First-principles data

* FeNi4Ir (space group Cmmm): r²SCAN magnetic moment per atom 1.1 μB/atom
* MgNpTiO6 (space group P42nm): r²SCAN magnetic moment per atom 0.0 μB/atom
* Ni3In (space group P63/mmc), +4.5% biaxial strain in the (11-20) plane, other dimensions held: HISS magnetic moment per atom 0.7 μB/atom
* tetragonal SnHgNa2S4 (space group I-4, no. 82): r²SCAN magnetic moment per atom 0.0 μB/atom
* monoclinic V5Te8 (space group C2/m, no. 12): r2SCAN+rVV10 magnetic moment per atom 0.7 μB/atom
* CaCuAs (space group P63/mmc): r²SCAN magnetic moment per atom 0.0 μB/atom
* hexagonal ZnY2C (space group P63/mmc, no. 194): r²SCAN magnetic moment per atom 0.0 μB/atom
* trigonal Ce2CN4 (space group P-3m1, no. 164): r²SCAN magnetic moment per atom 0.0 μB/atom
* tetragonal PtMn2Ti (space group P4/mmm, no. 123): r²SCAN magnetic moment per atom 1.5 μB/atom
* tetragonal Al4W2Sc (space group I4/mmm, no. 139): r²SCAN magnetic moment per atom 0.0 μB/atom
* V4Pd5 (space group Immm): r²SCAN magnetic moment per atom 0.0 μB/atom
* monoclinic GdO2 (010) (space group C2/m, no. 12), 7.8 Å film: HSE magnetic moment per atom 2.3 μB/atom
* Co8N (space group Fm-3m): r²SCAN magnetic moment per atom 1.5 μB/atom
* monoclinic CeLaBr4 (space group P2/m, no. 10): r2SCAN+rVV10 magnetic moment per atom 0.3 μB/atom
* monoclinic Mn4S3Se (space group Cm, no. 8), on the lattice of Cd4S3Se: TASK magnetic moment per atom 2.5 μB/atom
* tetragonal FeMnMgO4 (space group P4122, no. 91): r2SCAN+U magnetic moment per atom 0.1 μB/atom
* CaLa3 (space group P4/mmm): r²SCAN magnetic moment per atom 0.0 μB/atom
* trigonal VYKCl6 (space group P-31c, no. 163): r2SCAN+U+rVV10 magnetic moment per atom 0.3 μB/atom
* NbMnPd4 (space group C2/m): r²SCAN magnetic moment per atom 0.0 μB/atom
* monoclinic VNp2Na2S6 (space group C2/m, no. 12): r²SCAN magnetic moment per atom 0.8 μB/atom
* tetragonal Ga2MgGeN4 (space group I-42m, no. 121): r²SCAN magnetic moment per atom 0.0 μB/atom
* cubic AmLiCs2Cl6 (space group Fm-3m, no. 225): r2SCAN+rVV10 magnetic moment per atom 0.6 μB/atom
* triclinic TiRb2Cs2O4 (space group P-1, no. 2): r²SCAN magnetic moment per atom 0.0 μB/atom
* cubic ZnNiCoGe (space group F-43m, no. 216): GGA-PBEsol magnetic moment per atom 0.2 μB/atom
* VSnAs2 (space group C2/m): r2SCAN+rVV10 magnetic moment per atom 0.0 μB/atom
* Tl2UI4Br2 (space group C2/m): r2SCAN+U magnetic moment per atom 0.2 μB/atom
* orthorhombic PuLa3O7 (space group Cmcm, no. 63): r²SCAN magnetic moment per atom 0.0 μB/atom
* tetragonal CoO2 (space group I41/amd, no. 141): r2SCAN+U magnetic moment per atom 0.0 μB/atom
* cubic Mn3TlCs4Br12 (space group Im-3m, no. 229): r2SCAN+U+rVV10 magnetic moment per atom 0.0 μB/atom
* monoclinic Ca3SrSi2 (space group P21/m, no. 11): r²SCAN magnetic moment per atom 0.0 μB/atom
* monoclinic SnMnI4 (space group C2/m, no. 12): r2SCAN+U+rVV10 magnetic moment per atom 0.0 μB/atom
* Fe4NiGe2 (space group R-3m): r²SCAN magnetic moment per atom 1.5 μB/atom